{"compound": "B1 C16 N1 Si18", "space_group": "#6", "method": "r²SCAN", "unit cell volume (Z = 1) [Å³]": 374.4, "volume per atom [Å³]": 10.40}
{"compound": "CuV3O9", "space_group": "C2/c", "method": "r²SCAN", "unit cell volume (Z = 4) [Å³]": 755.6, "volume per atom [Å³]": 14.53}
{"compound": "rocksalt cupric oxide", "method": "GGA-PBEsol", "unit cell volume (8 atoms) [Å³]": 72.79, "volume per atom [Å³]": 9.098}
{"compound": "BaCuSn", "space_group": "P63/mmc", "method": "GGA-PBEsol", "unit cell volume [Å³]": 173.5, "number of atoms in the cell": 6, "volume per atom [Å³]": 28.92}
{"compound": "Mg1 Sc1 Zr2", "space_group": "#99", "method": "r²SCAN", "unit cell volume [Å³]": 93.36, "number of formula units Z": 1, "volume per atom [Å³]": 23.34}
{"compound": "Co2C", "space_group": "Pnnm", "method": "GGA-PBEsol", "unit cell volume [Å³]": 52.71, "number of atoms in the cell": 6}
{"compound": "C6 Hf1 Ti5", "space_group": "#164", "method": "GGA-PBEsol", "unit cell volume [Å³]": 123.5, "number of formula units Z": 1, "volume per atom [Å³]": 10.29}
{"compound": "Ga1 In1 P1 Sb1", "space_group": "#9", "method": "LDA", "unit cell volume [Å³]": 415.8, "number of atoms in the cell": 16}
{"compound": "F1 Na1 O6 Sr6", "space_group": "#148", "method": "GGA-PBEsol", "unit cell volume (hexagonal axes) [Å³]": 697.6, "number of formula units Z": 3}
{"compound": "CaBaZr2O6", "space_group": "P4/mmm", "method": "rigid-ion Morse (force field)", "unit cell volume [Å³]": 143.9, "number of formula units Z": 1, "volume per atom [Å³]": 14.39}
{"compound": "C16H12N8O2", "space_group": "#2", "method": "r2SCAN+D3(BJ)", "unit cell volume (Z = 1) [Å³]": 361.9}
{"compound": "Cu1 H6 Zr1", "space_group": "#166", "method": "PET-MAD-S 1.6 (machine-learned potential)", "unit cell volume (hexagonal axes, 24 atoms) [Å³]": 150.5}
{"compound": "Ba6 Ga1 Zn5", "space_group": "#65", "method": "r²SCAN", "unit cell volume (24 atoms) [Å³]": 814.3}
{"compound": "I8 Te1 Tl2", "space_group": "#12", "method": "r2SCAN+rVV10", "unit cell volume [Å³]": 949.7, "number of formula units Z": 2}
{"compound": "CaGa2As2O7", "space_group": "R32", "method": "GGA-PBEsol", "unit cell volume (hexagonal axes, Z = 3) [Å³]": 546.2}
{"compound": "Cu3 La3 Ni2", "space_group": "#63", "method": "r²SCAN", "unit cell volume (Z = 4) [Å³]": 677.1}
{"compound": "TiCrSi4C6", "space_group": "Pmm2", "method": "MACE-MPA-0 (machine-learned potential)", "unit cell volume (Z = 1) [Å³]": 131.4}
{"compound": "Au2Al", "space_group": "Cmmm", "method": "r²SCAN", "unit cell volume [Å³]": 198.5, "number of atoms in the cell": 12, "volume per atom [Å³]": 16.54}
{"compound": "Hg1 Mg1 Se2 Te2 Zn2", "space_group": "#1", "method": "MACE-MPA-0 (machine-learned potential)", "unit cell volume [Å³]": 234.1, "number of formula units Z": 1}
{"compound": "VRuCoIn", "space_group": "P4mm", "method": "r²SCAN", "unit cell volume (Z = 1) [Å³]": 57.37, "volume per atom [Å³]": 14.34}
{"compound": "C15 NaAu2", "method": "r2SCAN-L", "unit cell volume (24 atoms) [Å³]": 496.6}
{"compound": "Au2CdSiS3Te", "space_group": "Cm", "method": "GGA-PBEsol", "remark": "doubtful: it relaxed to a cell whose proportions differ from the given one's by over 8%", "unit cell volume [Å³]": 364.4, "number of formula units Z": 2}
{"compound": "Fe1 In1 O4 Zn1", "space_group": "#91", "method": "r2SCAN+U", "unit cell volume [Å³]": 327.9, "number of atoms in the cell": 28, "volume per atom [Å³]": 11.71}
{"compound": "Mo1 O6 V3", "space_group": "#146", "method": "PET-OMat-S (machine-learned potential)", "unit cell volume (hexagonal axes) [Å³]": 335.6, "number of formula units Z": 3}
{"compound": "Sn2 Sr3 Zn4", "space_group": "#12", "method": "r²SCAN", "unit cell volume [Å³]": 483.3, "number of formula units Z": 2, "volume per atom [Å³]": 26.85}
{"compound": "cubic BAs", "space_group": "F-43m", "method": "PBE+D4", "unit cell volume [Å³]": 108.6, "number of formula units Z": 4, "volume per atom [Å³]": 13.58}
{"compound": "Al1 In2 N1 P2", "space_group": "#156", "method": "PET-MAD-S 1.6 (machine-learned potential)", "unit cell volume [Å³]": 121.3, "number of atoms in the cell": 6}
{"compound": "Al1 Ge1 Re1", "space_group": "#129", "method": "r²SCAN", "unit cell volume [Å³]": 85.94, "number of formula units Z": 2}
{"compound": "lithium zinc nitride", "space_group": "#215", "method": "LDA", "unit cell volume (12 atoms) [Å³]": 115.3}
{"compound": "Mo1 S4 Se4 W3", "space_group": "#6", "method": "PET-MAD-S 1.6+D3(BJ) (machine-learned potential)", "unit cell volume [Å³]": 232.0, "number of formula units Z": 1}
{"compound": "NaCl-type tin monosulfide", "method": "r²SCAN", "unit cell volume (8 atoms) [Å³]": 196.2}
{"compound": "foordite tin niobate", "method": "r2SCAN+rVV10", "unit cell volume [Å³]": 462.6, "number of atoms in the cell": 36}